| crystal | space group | method | result |
|---|---|---|---|
| CdAg8 | I4/mmm | r2SCAN | unit cell volume 315.7 Å³; number of atoms in the cell 18 |
| Al2SSe2 | C2/m | PBEsol | unit cell volume (20 atoms) 399.2 Å³ |
| Zn2CoMn | I4/mmm | r2SCAN | unit cell volume (8 atoms) 102.1 Å³ |
| ZnTe | P6422 | PET-MAD-S 1.6 (machine-learned potential) | unit cell volume (Z = 3) 155.8 Å³ |